DFT results

When SnGe2 (tin germanide) (C2/m) is calculated with r²SCAN, the volume of the unit cell is 320.3 Å³ and the number of atoms in the cell is 12.
We ran PET-OMat-S (machine-learned potential) on orthorhombic FeS2 and found that its unit cell volume is 81.39 Å³, its number of atoms in the cell is 6 and its volume per atom is 13.56 Å³.
We ran GGA-PBEsol on LiAgF2 (lithium silver fluoride) (Pmma) and found that its cell volume V is 103.4 Å³ and its number of atoms in the cell is 8.
We ran WC on MgO (magnesium oxide) and found that its conventional cell volume is 76.44 Å³ and its number of formula units Z is 4.
When MoO6Te (P4mm) is calculated with PET-MAD-S 1.6 (machine-learned potential), the conventional cell volume (8 atoms) is 109.7 Å³.
When AlKSTe (I212121) is calculated with r²SCAN, the conventional cell volume is 494.1 Å³ and the number of formula units Z is 4.
We ran r²SCAN on Li2Ni4AlSi (lithium nickel aluminum silicide) (P4/mmm) and found that its volume of the unit cell (Z = 1) is 85.84 Å³.
When Ca2Mg2AsTe2Cl (Imm2) is calculated with DFT-LDA, the volume of the conventional unit cell is 417.4 Å³ and the number of atoms in the cell is 16.
When Se2Si13 (P-4m2) is calculated with r2SCAN+rVV10, the cell volume V (15 atoms) is 318.4 Å³.
When Li4PdPt3H4 (P4/mmm) is calculated with vdW-DF-cx, the cell volume is 116.3 Å³ and the number of atoms in the cell is 12.
When BrCsI2Sn perovskite (P4/mmm) is calculated with GGA-PBEsol, the conventional cell volume (5 atoms) is 219.7 Å³.
When La2NO5Re (Pc) is calculated with r²SCAN, the unit cell volume is 272.9 Å³ and the number of atoms in the cell is 18.
We ran GGA-PBEsol on CdZnGe4O10 (Amm2) and found that its cell volume V (32 atoms) is 361.6 Å³.
When In4AlGaPAs5 (Cm) is calculated with PBEsol+D3(BJ), the volume of the unit cell (Z = 2) is 609.0 Å³ and the volume per atom is 25.37 Å³.
We ran r²SCAN on YNi4Al (F-43m) and found that its cell volume V is 323.3 Å³ and its number of atoms in the cell is 24.
We ran r²SCAN on the Gd-Lu-Au compound Gd2LuAu2 (P4/mbm) and found that its unit cell volume (Z = 2) is 253.5 Å³ and its volume per atom is 25.35 Å³.
We ran HSEsol+SOC on the Hf-Ga compound HfGa2 (Cmcm) and found that its unit cell volume is 209.1 Å³ and its number of atoms in the cell is 12.
When B2C2Y (P4/mbm) is calculated with r2SCAN+rVV10, the unit-cell volume is 101.2 Å³ and the number of atoms in the cell is 10.
We ran GGA-PBEsol on Fe4Co3Ni (I4/mmm) and found that its unit cell volume (16 atoms) is 175.6 Å³.
When CuGaO2 (copper gallium oxide) (R3m) is calculated with MACE-MPA-0 (machine-learned potential), the conventional cell volume (hexagonal axes) is 151.2 Å³, the number of formula units Z is 3 and the volume per atom is 12.60 Å³.
When CsZn4P2As (P4/mmm) is calculated with B3LYP, the unit cell volume (Z = 1) is 191.3 Å³.
When the La-Ru compound La4Ru3 (C2/m) is calculated with r²SCAN, the unit cell volume is 691.6 Å³, the number of atoms in the cell is 28 and the volume per atom is 24.70 Å³.
We ran r²SCAN on the Hf-Au-Al compound HfAuAl (F-43m) and found that its unit cell volume is 242.7 Å³ and its number of formula units Z is 4.
We ran r2SCAN+rVV10 on WMoO5 (tungsten molybdenum oxide) (P-1) and found that its cell volume V (42 atoms) is 488.0 Å³ and its volume per atom is 11.62 Å³.